Within MEAM (force field), MnCo3 (Pm-3m) is found to have a lowest optical phonon frequency at Γ (imaginary shown as negative) of 182.2 1/cm. Ti4InAlN2 (P-6m2) was studied in r2SCAN, where its 11 component of the elastic stiffness tensor in Voigt notation equals 311 GPa, its 12 component of the elastic stiffness tensor in Voigt notation equals 71.2 GPa, its 13 component of the elastic stiffness tensor in Voigt notation equals 98.5 GPa, its 33 component of the elastic stiffness tensor in Voigt notation equals 285 GPa and its 44 component of the elastic stiffness tensor in Voigt notation equals 118 GPa. CaCo2Ga3 (P6/mmm) was studied in r2SCAN, where its NN Co–Ga separation equals 2.47 Å and its NN Ca–Co separation equals 3.08 Å. Within r²SCAN+SOC, p-type carriers in ZnSiAsP (Cc) is found to have a Seebeck coefficient S at T = 300 K and doping concentration 1e+18 cm⁻³ of 398 μV/K, a Seebeck coefficient S at T = 300 K and doping concentration 1e+19 cm⁻³ of 222 μV/K, a Seebeck coefficient S at T = 300 K and doping concentration 1e+20 cm⁻³ of 115 μV/K and a Seebeck coefficient S at T = 300 K and doping concentration 1e+21 cm⁻³ of 50 μV/K.